{"formula": "ZrMoGe", "sg": "Pnma", "xc": "DFT-r2SCAN", "plasma frequency [eV]": 2.98, "rms Fermi velocity ⟨v_F²⟩^(1/2) [×10⁵ m/s]": 3.87, "bulk resistivity × electron mean free path [×10⁻¹⁶ Ω m²]": 22.9, "plasma frequency along the direction where it is lowest [eV]": 2.51, "highest plasma frequency ω_p in any direction [eV]": 3.31, "electrical resistivity times electron mean free path (ρ·λ) for transport along the best axis [×10⁻¹⁶ Ω m²]": 18.9}
{"formula": "D024 ZrPt3", "sg": "P63/mmc", "xc": "DFT-r2SCAN", "plasma frequency [eV]": 2.20, "rms Fermi velocity ⟨v_F²⟩^(1/2) [×10⁵ m/s]": 5.36, "bulk resistivity × electron mean free path [×10⁻¹⁶ Ω m²]": 60.6, "plasma frequency along the direction where it is lowest [eV]": 1.96, "highest plasma frequency ω_p in any direction [eV]": 2.61, "electrical resistivity times electron mean free path (ρ·λ) for transport along the best axis [×10⁻¹⁶ Ω m²]": 39.7}
{"formula": "La4IrTe2S", "sg": "P2/m", "xc": "r²SCAN+rVV10", "plasma frequency [eV]": 2.32, "rms Fermi velocity ⟨v_F²⟩^(1/2) [×10⁵ m/s]": 2.96, "bulk resistivity × electron mean free path [×10⁻¹⁶ Ω m²]": 28.6, "plasma frequency along the direction where it is lowest [eV]": 1.84, "highest plasma frequency ω_p in any direction [eV]": 2.69, "electrical resistivity times electron mean free path (ρ·λ) for transport along the best axis [×10⁻¹⁶ Ω m²]": 21.7}
{"formula": "SrZnP", "sg": "Pnma", "xc": "DFT-r2SCAN", "plasma frequency [eV]": 2.28, "rms Fermi velocity ⟨v_F²⟩^(1/2) [×10⁵ m/s]": 3.55, "bulk resistivity × electron mean free path [×10⁻¹⁶ Ω m²]": 36.1, "plasma frequency along the direction where it is lowest [eV]": 1.26, "highest plasma frequency ω_p in any direction [eV]": 2.85, "electrical resistivity times electron mean free path (ρ·λ) for transport along the best axis [×10⁻¹⁶ Ω m²]": 22.7}
{"formula": "Ba4Sn5Ge2", "sg": "P2/m", "xc": "DFT-r2SCAN", "plasma frequency [eV]": 2.53, "rms Fermi velocity ⟨v_F²⟩^(1/2) [×10⁵ m/s]": 3.93, "bulk resistivity × electron mean free path [×10⁻¹⁶ Ω m²]": 33.3, "plasma frequency along the direction where it is lowest [eV]": 2.38, "highest plasma frequency ω_p in any direction [eV]": 2.76, "electrical resistivity times electron mean free path (ρ·λ) for transport along the best axis [×10⁻¹⁶ Ω m²]": 30.4}
{"formula": "Hf2AlSi", "sg": "P21/m", "xc": "DFT-r2SCAN", "plasma frequency [eV]": 3.82, "rms Fermi velocity ⟨v_F²⟩^(1/2) [×10⁵ m/s]": 4.65, "bulk resistivity × electron mean free path [×10⁻¹⁶ Ω m²]": 16.7, "plasma frequency along the direction where it is lowest [eV]": 3.02, "highest plasma frequency ω_p in any direction [eV]": 4.84, "electrical resistivity times electron mean free path (ρ·λ) for transport along the best axis [×10⁻¹⁶ Ω m²]": 10.5}
{"formula": "SrRhSn5", "sg": "P4/mmm", "xc": "DFT-r2SCAN", "plasma frequency [eV]": 3.88, "rms Fermi velocity ⟨v_F²⟩^(1/2) [×10⁵ m/s]": 7.32, "bulk resistivity × electron mean free path [×10⁻¹⁶ Ω m²]": 25.6, "plasma frequency along the direction where it is lowest [eV]": 3.59, "highest plasma frequency ω_p in any direction [eV]": 4.01, "electrical resistivity times electron mean free path (ρ·λ) for transport along the best axis [×10⁻¹⁶ Ω m²]": 24.5}
{"formula": "V2CP MAX phase", "xc": "DFT-r2SCAN", "plasma frequency [eV]": 4.07, "rms Fermi velocity ⟨v_F²⟩^(1/2) [×10⁵ m/s]": 4.16, "bulk resistivity × electron mean free path [×10⁻¹⁶ Ω m²]": 12.8, "plasma frequency along the direction where it is lowest [eV]": 3.83, "highest plasma frequency ω_p in any direction [eV]": 4.50, "electrical resistivity times electron mean free path (ρ·λ) for transport along the best axis [×10⁻¹⁶ Ω m²]": 11.4}
{"formula": "MoMnCo6", "sg": "Pmm2", "xc": "DFT-r2SCAN", "plasma frequency [eV]": 2.35, "rms Fermi velocity ⟨v_F²⟩^(1/2) [×10⁵ m/s]": 1.69, "bulk resistivity × electron mean free path [×10⁻¹⁶ Ω m²]": 16.8, "plasma frequency along the direction where it is lowest [eV]": 1.80, "highest plasma frequency ω_p in any direction [eV]": 2.93, "electrical resistivity times electron mean free path (ρ·λ) for transport along the best axis [×10⁻¹⁶ Ω m²]": 10.7}
{"formula": "Ba3CaAl8", "sg": "R3m", "xc": "DFT-r2SCAN", "plasma frequency [eV]": 4.42, "rms Fermi velocity ⟨v_F²⟩^(1/2) [×10⁵ m/s]": 6.12, "bulk resistivity × electron mean free path [×10⁻¹⁶ Ω m²]": 16.1, "plasma frequency along the direction where it is lowest [eV]": 4.18, "highest plasma frequency ω_p in any direction [eV]": 4.54, "electrical resistivity times electron mean free path (ρ·λ) for transport along the best axis [×10⁻¹⁶ Ω m²]": 15.2}
{"formula": "Li4Pt", "sg": "I4/m", "xc": "DFT-r2SCAN", "plasma frequency [eV]": 4.94, "rms Fermi velocity ⟨v_F²⟩^(1/2) [×10⁵ m/s]": 7.40, "bulk resistivity × electron mean free path [×10⁻¹⁶ Ω m²]": 15.7, "plasma frequency along the direction where it is lowest [eV]": 4.63, "highest plasma frequency ω_p in any direction [eV]": 5.09, "electrical resistivity times electron mean free path (ρ·λ) for transport along the best axis [×10⁻¹⁶ Ω m²]": 14.7}
{"formula": "ScIrPdIn", "sg": "F-43m", "xc": "DFT-r2SCAN", "plasma frequency [eV]": 5.51, "rms Fermi velocity ⟨v_F²⟩^(1/2) [×10⁵ m/s]": 6.52, "bulk resistivity × electron mean free path [×10⁻¹⁶ Ω m²]": 10.7}